Y3AlN2 (space group P63/mmc) by r²SCAN => width of hyperbolic range 0.39 eV, mean interband ε2 from 800 to 2500 nm 14
InBa$_{2}$O$_{3}$Br (space group P4/nmm, tetragonal), 300 K by r²SCAN => lattice thermal conductivity (a) 2.5 W/(m K), lattice thermal conductivity (b) 2.5 W/(m K), lattice thermal conductivity (c) 0.76 W/(m K)
Sn$_{2}$GaZr$_{5}$ (space group I4/mcm, tetragonal) by r²SCAN => volume 21.6 Å³ per atom
C15H12FN3O (space group P21) by r²SCAN+rVV10 => hole mass (along b) 1.6 m_e
Y3Se2S (space group P-3m1) by r²SCAN => elastic constant (C11) 140 GPa, elastic constant (C12) 49.7 GPa, elastic constant (C13) 75.9 GPa, elastic constant (C33) 114 GPa, elastic constant (C44) 69.8 GPa, elastic constant (C14) 35.3 GPa
CuAu8Zn2 (space group C2/m) by r²SCAN => resistivity times mean free path along worst axis 11.6 ×10⁻¹⁶ Ω m²
γ-titanium aluminide (space group P4/mmm, tetragonal), applied [001]–[110] shear of +2.4% by HSE06 => calculated band gap 0.00 eV [measured: unstrained TiAl (phase not stated): band gap 0 eV (metallic, no gap)]
Ta$_{2}$LaGe$_{2}$ (space group I4/mmm, tetragonal) by r²SCAN => bulk modulus 126 GPa
C$_{15}$H$_{13}$N$_{3}$O$_{3}$ (space group P$\bar{1}$, triclinic) by r²SCAN with spin–orbit coupling => r2SCAN gap with the coupling 1.71 eV
AgHf$_{2}$ (space group I4/mmm, tetragonal) by PBEsol with spin–orbit coupling => resistivity rise at 300 K 0.35 % per K, resistivity at 77 K 4.1 μΩ cm, resistivity of 8nm wire along best of three axes at 300 K 44 μΩ cm, current weighted mean free path at 300 K 11 nm, Drude lifetime at 300 K 19 fs, electronic thermal conductivity by Wiedemann Franz at 300 K 36 W/(m K)
barium zirconate (space group R$\bar{3}$c, rhombohedral) by r²SCAN => electron Frohlich coupling 2.27, electron polaron binding 162 meV, electron polaron mass 0.93 m_e, hole Frohlich coupling 4.00, hole polaron binding 295 meV, hole polaron mass 5.2 m_e
SbSeCl (space group C2/m, monoclinic), +2% biaxial strain parallel to (100) by r²SCAN+D3(BJ) (remark: without LO-TO splitting) => top optical phonon 229 cm⁻¹